First-principles data

crystal & space group & method & hole effective mass in the heaviest direction [m0] & VB1–VB2 splitting at the VBM [eV] & minimum CB to CB+1 separation ΔE_min around the CBM [eV] & minimum VB1–VB2 splitting over states near the VBM [eV] & energy separation between the CBM and the opposite-spin conduction band edge [eV] & energy separation between the VBM and the opposite-spin valence band edge [eV] \\
\hline
GeP₄Si₅ & Imm2 & r²SCAN & 6.14 & 0.81 & 0.25 & 0.68 & 0.00 & 0.00 \\